First-principles data

Q: What does r2SCAN+U give for SrCu2O3 (space group Cmmm)?
A: The compression modulus is 108 GPa.

Q: What does r2SCAN+rVV10 give for C₇H₁₃O₈N (space group P1)?
A: The compression modulus is 23 GPa.

Q: What does PBEsol give for In₆P₅N (space group C222)?
A: The compression modulus is 74 GPa.

Q: What does r2SCAN+U give for MnVWO₆ (space group P-1)?
A: The compression modulus is 123 GPa.

Q: What does r²SCAN give for IrGe (space group P63/mmc)?
A: The compression modulus is 206 GPa.

Task: estimate the r²SCAN result for CaCo₃O₆ (space group Cmcm).
Answer: compression modulus 133 GPa

Q: What does PBEsol give for Nb6WAl (space group Pm-3)?
A: The compression modulus is 193 GPa.

Q: What does r²SCAN give for Pd₆InGa (space group P4/mmm)?
A: The compression modulus is 168 GPa.

Task: estimate the r²SCAN result for Ca2AgRh3O8 (space group R3m).
Answer: compression modulus 140 GPa

Q: What does r²SCAN give for Ta₂NbAu₂ (space group I4/mmm)?
A: The compression modulus is 203 GPa.

Task: estimate the r²SCAN result for La₃YAu₄ (space group P4/mmm).
Answer: compression modulus 77 GPa

Q: What does r2SCAN+U give for Mg₂ScMoO₆ (space group P1)?
A: The compression modulus is 169 GPa.